{"formula": "MnFeGa", "sg": "Pnma", "xc": "r2SCAN", "energy above hull [meV/atom]": 68, "cohesive energy [eV/atom]": 3.68, "states at Fermi level [per eV per atom]": 0.51, "unenhanced Sommerfeld coefficient [mJ/(mol K²)]": 3.63, "density [g/cm³]": 7.62}
{"formula": "Sc₄AuSnN₂", "sg": "#187", "xc": "r2SCAN", "energy above hull [meV/atom]": 123, "cohesive energy [eV/atom]": 5.42, "states at Fermi level [per eV per atom]": 0.36, "unenhanced Sommerfeld coefficient [mJ/(mol K²)]": 6.80, "density [g/cm³]": 6.63, "formation energy with spin-orbit coupling [eV/atom]": -1.380}